| Formula | Space group | Theory | Volume [Å³/atom] |
|---|---|---|---|
| orthorhombic thulium telluride Tm₂Te₃ | Fddd | r2SCAN | 33.8 |